{"formula": "SrHg₂Al₂", "sg": "I4/mmm, no. 139", "xc": "r2SCAN", "share of sunlight that a flat surface absorbs [%]": 39, "plasmonic quality −ε1/ε2 at 555 nm": 0.24, "reflectance at 555 nm [%]": 61, "transmittance of daylight through a film 10 nm thick [%]": 17, "contrast of the reflectance between polarisations at 555 nm [points]": 7, "ratio of the second-greatest to the greatest of the three principal plasma energies": 1}